[r²SCAN] intermetallic Nb8Zn (I4/mmm): plasma frequency ωp = 4.93 eV, root-mean-square Fermi velocity = 4.13 ×10⁵ m/s, λ × ρ0 = 8.89 ×10⁻¹⁶ Ω m², smallest intraband plasma frequency = 3.87 eV, plasma frequency along the direction where it is highest = 6.56 eV, resistivity × MFP along the best axis = 5.02 ×10⁻¹⁶ Ω m²
[r²SCAN] Ni3PdSi4 (nickel palladium silicide) (P21/m), dilute limit of Zn doping (remark: it replaces Si): enthalpy of solution at saturation = 0.26 eV, misfit volume ΔV = 0.8 Å³ per solute atom
[r²SCAN with HSE06 band edges] chalcopyrite CuAlS2 (I-42d), Cu vacancy: (0/-1) level relative to the valence band maximum = 0.21 eV, (0/-1) level's depth below the conduction band minimum = 2.95 eV
[HSE] BaLi2Si (barium lithium silicide) (P63/mmc) (remark: doubtful: it includes the strain energy of another functional's geometry): heat of formation = -0.28 eV per atom
[r²SCAN+rVV10] Pm-3m ScAl3(100) on Fm-3m NaBr(100) (remark: this method failed a lab check: work of separation): ideal work of separation (W_sep) = 0.763 J/m²
[r²SCAN] La3GaO6 (lanthanum gallium oxide) (Cmc21): rigidity modulus = 47 GPa, Young modulus = 125 GPa
[r²SCAN] NiCu2Au2 (C2/m): unscreened Drude ħω_p = 6.35 eV, lowest of the three principal unscreened plasma energies = 6.27 eV, negative of the ratio of the real to the imaginary part of the permittivity at 633 nm = 0.56, total solar absorptance of an opaque surface = 33 %, luminous transmittance of a 10 nm thick film = 26 %, spectral width of the hyperbolic regime = 0.00 eV
[r²SCAN + SOC] intermetallic Zr2CoCu (Amm2): Co orbital moment for magnetization along the c axis = 0.046 μB
[r²SCAN] TmCoGa5 (P4/mmm): mean Bader charge on thulium atoms = 1.41 e, mean Bader charge on cobalt atoms = -0.57 e, mean Bader charge on gallium atoms = -0.17 e
[r²SCAN] Ba5Ca (C2/m): resistivity–mean free path product along the worst axis = 93.3 ×10⁻¹⁶ Ω m², transport spin polarisation = 25 %
[DFT-LDA] intermetallic CaLa2Li3 (P4/mmm): DOS near EF (about ±0.2 eV) = 1.394 states/eV per atom
[PET-OMAD-S (machine-learned potential)] Cu3Sc3SiSe8 (P-4), -1.2% biaxial strain in the (001) plane (remark: without LO-TO splitting): top zone-centre optical mode = 403 cm^-1